compound	symmetry	functional	remark	result
rhombohedral PbPa2O7	R-3m, rhombohedral	DFT-r2SCAN	-	unit cell volume (hexagonal axes) 399.9 Å³; number of formula units Z 3
TiNb3WC5	R3m	PET-MAD-S 1.6 (machine-learned potential)	-	unit cell volume (hexagonal axes, 30 atoms) 326.8 Å³
orthorhombic AgReS4	I222, orthorhombic	r²SCAN+rVV10	-	volume of the unit cell 293.4 Å³; number of atoms in the cell 12; volume per atom 24.45 Å³
CsBePO4	Pnma	DFT-r2SCAN	-	volume of the unit cell 397.3 Å³; number of atoms in the cell 28
triclinic AgPd(SeO4)2	P-1, triclinic	DFT-r2SCAN	-	unit-cell volume 164.9 Å³; number of formula units Z 1
tetragonal CSi5	I-4m2, tetragonal	PET-OMat-S (machine-learned potential)	-	cell volume V 199.9 Å³; number of atoms in the cell 12; volume per atom 16.65 Å³
tetragonal ordered LiMg0.5Zn0.5As	P-4m2, tetragonal	SCAN	-	cell volume (6 atoms) 109.8 Å³
tetragonal MgCdSi2Sb4	I-4, tetragonal	PET-OMat-S (machine-learned potential)	-	unit-cell volume 498.1 Å³; number of formula units Z 2
trigonal RbSrSbCl6	P312, trigonal	r²SCAN+rVV10	-	volume of the unit cell (Z = 1) 306.3 Å³
trigonal Fe6Ga2Al	P-3m1, trigonal	DFT-r2SCAN	-	unit cell volume (Z = 1) 111.7 Å³
cubic Mg2NiCu	Fm-3m, cubic	DFT-PBE	-	unit cell volume (Z = 4) 238.6 Å³; volume per atom 14.91 Å³
CuGaSe2	P3m1	r²SCAN+SOC	-	unit cell volume (Z = 1) 88.46 Å³
Ga5As2Sb3	I-4m2	PET-MAD-S 1.6 (machine-learned potential)	-	unit cell volume 527.7 Å³; number of atoms in the cell 20
orthorhombic Na4AgCl3Br2	Immm, orthorhombic	PET-MAD-S 1.6 (machine-learned potential)	-	unit cell volume (20 atoms) 471.2 Å³; volume per atom 23.56 Å³
V2RhIr	Amm2	DFT-r2SCAN	-	cell volume (8 atoms) 108.1 Å³
Cu2AgAu7AlO2	P3m1	r²SCAN+rVV10	-	unit cell volume (13 atoms) 189.4 Å³
monoclinic Ti4ON	P2/m, monoclinic	DFT-r2SCAN	-	unit cell volume 73.08 Å³; number of atoms in the cell 6
orthorhombic ScVSb	Cmcm, orthorhombic	r²SCAN+rVV10	-	unit cell volume (24 atoms) 505.2 Å³
triclinic Lu4Sc2IrO12	P1, triclinic	DFT-r2SCAN	-	unit cell volume (19 atoms) 233.2 Å³; volume per atom 12.27 Å³
orthorhombic MgAsP	Pna2_1, orthorhombic	MACE-MPA-0 (machine-learned potential)	-	unit cell volume 303.0 Å³; number of formula units Z 4
tetragonal AcNbON2	P4mm, tetragonal	DFT-r2SCAN	-	cell volume 70.00 Å³; number of formula units Z 1; volume per atom 14.00 Å³
monoclinic Pb6Bi3IBr2	C2/m, monoclinic	SevenNet-l3i5 (machine-learned potential)	-	conventional cell volume (Z = 2) 884.8 Å³; volume per atom 36.87 Å³
monoclinic nickel(II) pyrovanadate	C2/c, monoclinic	DFT-HSE06	not the ground state	unit cell volume (Z = 4) 583.5 Å³
tetragonal LaNiP	I4_1md, tetragonal	DFT-r2SCAN	-	volume of the conventional unit cell 228.8 Å³; number of formula units Z 4
cubic TlCoF6	Fm-3m, cubic	r²SCAN+U	-	cell volume (Z = 4) 537.0 Å³
ZnGa2SnN4	Pmm2	PET-OMat-S (machine-learned potential)	-	volume of the conventional unit cell 103.0 Å³; number of atoms in the cell 8; volume per atom 12.88 Å³
orthorhombic ordered Nb0.5Ta0.5TiSi2	Pmm2, orthorhombic	DFT-PBEsol	-	unit cell volume (8 atoms) 118.8 Å³
tetragonal HfRuNiSi2	I-4m2, tetragonal	HSE12	-	cell volume V (Z = 2) 141.3 Å³; volume per atom 14.13 Å³
hexagonal boron monophosphide	P6_3/mmc, hexagonal	DFT (LDA)	-	cell volume V (4 atoms) 61.54 Å³
BaAl2PtAu	I4mm	DFT-HSE06	-	cell volume 226.0 Å³; number of atoms in the cell 10; volume per atom 22.60 Å³
cubic Al3S4	Fd-3m, cubic	vdW-DF-C09	-	volume of the conventional unit cell 1025 Å³; number of atoms in the cell 56; volume per atom 18.30 Å³
triclinic Na3Mn2O5	P-1, triclinic	r²SCAN+U	-	cell volume (20 atoms) 213.4 Å³; volume per atom 10.67 Å³